Calculated properties

At the r2SCAN level, ZnIrNbO6 in P42nm shows an electron mass m* in the basal (ab) plane of 2.6 m₀. At the r2SCAN+rVV10 level, CdHoNaCl6 in #163 shows an electron mass m* in the basal (ab) plane of 0.63 m₀ and an electron effective mass me* along the c direction of 1.4 m₀. According to r2SCAN+rVV10, Ba5InTe6 in C2/m has a conduction-band effective mass at 4° from the c axis of 8.2 m₀, an effective electron mass at 4° to the a* axis of 12 m₀ and an electron effective mass me* along the b direction of 13 m₀. At the r2SCAN level, MgGeN2 in Cm shows an electron effective mass me* along the b direction of 0.20 m₀, a me* at 16° from [101] of 0.26 m₀ and a me* at 17° from [10−1] of 0.29 m₀. According to r2SCAN+rVV10, (H3S)(BF4) in P-1 has an electron effective mass at 17° from the a axis of 1.3 m₀, a me* at 10° from [11−1] of 2.1 m₀ and a me* at 5° from [011] of 21 m₀. At the r2SCAN level, SnRh2MgO6 in #146 shows an electron mass m* in the basal (ab) plane of 1.4 m₀ and an electron effective mass me* along the c direction of 2.5 m₀. At the r2SCAN+U+rVV10 level, MnYCsCl6 in #149 shows an electron mass m* in the basal (ab) plane of 4.2 m₀ and an electron effective mass me* along the c direction of 24 m₀. According to r2SCAN+rVV10, C6H2ClLi2N9 in P1 has a me* at 20° from [1−11] of 1.5 m₀, a me* at 9° from [110] of 1.7 m₀ and a me* at 19° from [10−1] of 2.4 m₀. According to r2SCAN+U, MoCr2YO6 in #146 has an electron mass m* in the basal (ab) plane of 1.8 m₀ and an electron effective mass me* along the c direction of 1.9 m₀. According to r2SCAN+rVV10, InSbCl6 in #143 has an electron mass m* in the basal (ab) plane of 0.90 m₀ and an electron effective mass me* along the c direction of 0.77 m₀. At the r2SCAN+rVV10 level, C9H12O4 in #1 shows a me* at 3° from [110] of 1.7 m₀. At the r2SCAN+U+rVV10 level, In2VCl5 in Imm2 shows an a-axis electron effective mass of 8.2 m₀, an electron effective mass me* along the c direction of 22 m₀ and an electron effective mass me* along the b direction of 26 m₀. At the r2SCAN+rVV10 level, Sn2Hg3Ag4Se9 in #1 shows an effective electron mass at 27° to the a* axis of 0.14 m₀, a me* at 14° from b of 0.15 m₀ and a me* at 9° from [11−1] of 0.20 m₀. According to r2SCAN+rVV10, Rb2OsO2Cl4 in I4/mmm has an electron mass m* in the basal (ab) plane of 10 m₀ and an electron effective mass me* along the c direction of 8.4 m₀. According to r2SCAN, CrO5Se in #2 has an electron effective mass me* along the c direction of 0.20 m₀ and a conduction-band effective mass along the [1−10] axis of 20 m₀. At the r2SCAN+rVV10 level, C13H16N2O9 in #4 shows an electron effective mass me* along the b direction of 47 m₀.